DFT results

Formula	Space group	Method	Result
C7H7ClCuNO2	P21/c	r2SCAN+rVV10	electron mass (normal to the bc plane) 8.1 m_e; electron mass (along b) 8.2 m_e; electron mass (along c) 15 m_e
Li3NdHo2Te6	C2/m	r2SCAN+rVV10	electron mass (along a) 0.36 m_e; electron mass (along b) 0.37 m_e; electron mass (normal to the ab plane) 0.47 m_e
NaY2BiO6	R3	r2SCAN	electron mass (in the ab plane) 0.83 m_e; electron mass (along c) 0.72 m_e
Ba2HI2Cl	P-4m2	r2SCAN+rVV10	electron mass (in the ab plane) 0.41 m_e; electron mass (along c) 1.2 m_e